Computed values

Sc2MnRh3 [P-3m1, No. 164]; r2SCAN meta-GGA; volume of the conventional unit cell 93.82 Å³; number of atoms in the cell 6; volume per atom 15.64 Å³
Nb2WB2 [P4/mbm, No. 127]; r2SCAN meta-GGA; unit cell volume 122.6 Å³; number of atoms in the cell 10; volume per atom 12.26 Å³
Ba7In3O2 [Cmmm, No. 65]; r2SCAN+rVV10; volume of the unit cell 786.7 Å³; number of atoms in the cell 24; volume per atom 32.78 Å³
CaAg4P2 [R-3m, No. 166]; r2SCAN meta-GGA; volume of the unit cell (hexagonal axes) 395.5 Å³; number of formula units Z 3; volume per atom 18.83 Å³
Nb5Cu [P2/m]; DFT (PBEsol); unit cell volume (6 atoms) 99.50 Å³
ZrAuTl [P63/mmc]; r2SCAN meta-GGA; conventional cell volume 126.6 Å³; number of atoms in the cell 6
BeZnPb2As4 [I-42m, No. 121]; SCAN; volume of the conventional unit cell 395.1 Å³; number of atoms in the cell 16
K2ScSbTe3S [Pm, No. 6]; SevenNet-0+D3(BJ) (machine-learned potential); unit cell volume 247.7 Å³; number of atoms in the cell 8
CsRbSbTlCl6 [F-43m, No. 216]; DFT (PBEsol); cell volume (Z = 4) 1379 Å³
CaCu2In [P63/mmc]; r2SCAN meta-GGA; conventional cell volume (8 atoms) 166.2 Å³
Y3ThP8 [Pm, No. 6]; PET-OMat-S (machine-learned potential); unit cell volume (12 atoms) 236.7 Å³
NbC [P63/mmc]; MEAM (force field); conventional cell volume (Z = 4) 95.57 Å³; volume per atom 11.95 Å³
HfAsSb [P4/nmm, No. 129]; r2SCAN meta-GGA; volume of the unit cell 132.4 Å³; number of atoms in the cell 6
K4Hf3Se14 [C2/c, No. 15]; r2SCAN+rVV10; unit cell volume (Z = 4) 2423 Å³
ScAlAs2 [Pnma]; MACE-MPA-0 (machine-learned potential); unit cell volume (16 atoms) 322.5 Å³; volume per atom 20.16 Å³
Ba22PbHgW8O48 [P-1]; r2SCANh; unit cell volume 1297 Å³; number of formula units Z 1; volume per atom 16.21 Å³